Q: What does HSE06 give for HfV2Ga4 (I4/mmm)?
A: The wavenumber of the lowest-lying optical phonon at the Brillouin zone centre (negative if imaginary) is 99.15 cm^-1.

Task: estimate the r²SCAN result for Zr2VSi2 (P4/mbm).
Answer: cell volume per atom 16.9 Å3/atom

Task: estimate the r²SCAN result for Pd3In (Pm-3m).
Answer: shear modulus 38.5 GPa, Young's modulus of elasticity 107 GPa, lateral contraction ratio ν 0.39, mass density 11.3 g/cm³, modulus of hydrostatic compression 161 GPa and AU 3.2

Q: What does r²SCAN give for SrRuSbO6 (P312)?
A: The Sr-site Vzz is -4.21 ×10²¹ V/m², the η of the EFG at Sr is 0.01, the absolute value of the nuclear quadrupole coupling constant of strontium is 31.0 MHz, the highest Sr NQR frequency is 5.17 MHz, the Ru-site Vzz is 1.79 ×10²¹ V/m² and the η of the EFG at Ru is 0.22.

Task: estimate the r²SCAN result for Hf5Mn4Ir (P4/mmm).
Answer: D(EF) with spin-orbit interaction 0.73 per eV per atom and cohesive energy with SOC 5.19 eV atom⁻¹

Task: estimate the optPBE-vdW result for a two-dimensional (2D) nanosheet of HfTa2Te6 (C2/m) (2 layers).
Answer: energy of cleavage 0.36 J m⁻²

Task: estimate the revPBE0 result for HfZrRh2As2 (P-4m2).
Answer: cell volume per atom 18.5 Å3/atom

Task: estimate the r²SCAN result for Sc2ZrN2 (Immm).
Answer: Sc–N nearest-neighbor distance 2.20 Å and Zr–N nearest-neighbor distance 2.29 Å

Q: What does r2SCAN+U give for VO2 (Imm2)?
A: The computed electronic band gap is 0.87 eV.
Experimentally, VO2 (monoclinic) has a band gap of 0.7 eV (semiconducting phase below 67 C).

Task: estimate the r2SCAN shifted to the HSE06 gap result for CaBi2O4 (Fdd2).
Answer: computed absorption onset relative to the band gap 0.12 eV, E_onset (direct absorption, α = 10/μm) 3.29 eV, coefficient of direct absorption for 589 nm light 0.00 per μm and ideal PCE at 0.5 μm absorber thickness (direct transitions only) 14.2 %

Q: What does r²SCAN give for Zr5TaSb2 (I4/mcm)?
A: The D(EF) with spin-orbit interaction is 0.81 per eV per atom.

Task: estimate the r2SCAN with HSE06 band edges result for interstitial O in Tb3WO6(BO3) (P63) (remark: 4f levels left out).
Answer: charge-state transition level (+2/+1) referenced to the VBM 0.63 eV, charge-state transition level (+2/+1) under the CBM 4.23 eV, charge-state transition level (+1/0) referenced to the VBM 1.13 eV, charge-state transition level (+1/0) under the CBM 3.73 eV, charge-state transition level (0/−2) referenced to the VBM 2.92 eV and charge-state transition level (0/−2) under the CBM 1.94 eV

Task: estimate the r²SCAN result for Zn(IO3)2 (P2_1).
Answer: conduction-band effective mass 1.50 m₀

Q: What does r²SCAN give for LaPd2Sn2 (P4/nmm)?
A: The plasma frequency is 4.60 eV, the square root of the mean-square Fermi velocity is 5.83 ×10⁵ m/s, the interconnect figure of merit ρλ is 14.3 ×10⁻¹⁶ Ω m², the ħω_p,min is 3.53 eV, the plasma frequency along the direction where it is highest is 5.06 eV and the product of bulk resistivity and mean free path (ρ0λ) along the optimal axis is 11.9 ×10⁻¹⁶ Ω m².

Task: estimate the RPBE result for the (100) face of Li4Rh4Pd4Pt4Ge3Si3 (C2/m).
Answer: RPBE adsorption energy of O 0.47 eV, energy of adsorption of CO (GGA-RPBE) -1.06 eV and ΔE(*O) − ΔE(*CO) (GGA-RPBE) 1.53 eV

Q: What does r²SCAN give for Sc2SeO6 (P321)?
A: The ab-plane hole mass is 7.1 m₀ and the effective mass of holes in the c direction is 8.6 m₀.

Task: estimate the r²SCAN result for Ba4ZrN4 (P-1) (at 300 K).
Answer: lattice thermal conductivity along the a axis 1.1 W/m-K, lattice contribution to the b-axis thermal conductivity 0.95 W/m-K and LTC along the c-axis 1.1 W/m-K

Task: estimate the r²SCAN result for the (110) face of Bi3PtO7 (C222_1) (terminated by 2 Bi over 2 O).
Answer: displacement of surface bismuth atoms away from the middle of the slab -0.23 Å

Q: What does r2SCAN+rVV10 with HSE06 band edges give for P at the Se position in InSiSe3 (P-31m) (in the growth that favours it most)?
A: The energy of defect formation with the Fermi level at the gap centre is 1.25 eV.

Task: estimate the r2SCAN+rVV10 result for Ba4Bi2S (C2/m).
Answer: Bi-site Vzz 19.9 ×10²¹ V/m², η of the EFG at Bi 0.16, absolute value of the nuclear quadrupole coupling constant of bismuth 203 MHz, highest Bi NQR frequency 33.8 MHz, S-site Vzz -2.04 ×10²¹ V/m² and η of the EFG at S 0.24

Q: What does r²SCAN give for WRu2Be (Fm-3m)?
A: The W 5d orbital occupancy per atom is 4.5, the DOS-weighted average of E − EF over occupied W 5d states is -4.07 eV, the Ru 4d orbital occupancy per atom is 7.3 and the DOS-weighted average of E − EF over occupied Ru 4d states is -3.25 eV.

Q: What does LDA give for the (010) face of MoCoNi2Si5 (Imm2) (5.7 Å film)?
A: The workfunction is 4.72 eV.

Task: estimate the r²SCAN result for YHfZrPt2AuSb4 (I212121).
Answer: total magnetic moment per atom 0.00 Bohr magnetons per atom

Task: estimate the r²SCAN result for a self-trapped electron in La2Zr2O7 (C2/m).
Answer: energy gain of the trapped state over the delocalized state 0.09 eV, energy level below the conduction band minimum 1.37 eV and lattice deformation energy 1.28 eV